Computed values

* IrRh4Ni3 [#12]: r²SCAN occupation n_3d per Ni atom 8.7, band center ε_3d − E_F of occupied Ni states -2.19 eV, occupation n_4d per Rh atom 8.2, band center ε_4d − E_F of occupied Rh states -3.08 eV, occupation n_5d per Ir atom 7.8, band center ε_5d − E_F of occupied Ir states -3.67 eV
* Co2YP2 [#139]: r2SCAN+rVV10 magnetic moment 0.32 μB/atom
* La4ON2 [#166]: HSE06 computed bandgap 0.00 eV
* Pt2TaMg [#123]: r2SCAN+SOC atomic volume 15.8 A^3/atom
* HNO3 [#8]: r2SCAN+rVV10 volumetric mass density 2.02 g cm⁻³, E_hull (compound itself excluded from the hull) 27 meV atom⁻¹, atomization energy per atom 3.61 eV atom⁻¹; vs measured: HNO3 (P21/c): density 1.895 g/cm³ (single crystal, calculated from lattice constants, X-ray)
* Li2KF3 [#71]: GGA-PBEsol atomic volume 11.5 A^3/atom
* Ba6PtAg2 [P21/c]: r²SCAN elastic tensor component C44 7.0 GPa, elastic tensor component C55 4.0 GPa, elastic tensor component C66 7.4 GPa, elastic tensor component C15 -1.4 GPa, elastic tensor component C25 1.8 GPa, elastic tensor component C35 -2.2 GPa
* SnHf2SSe5 [#8]: r2SCAN+D3(BJ) average electron effective mass 0.43 mₑ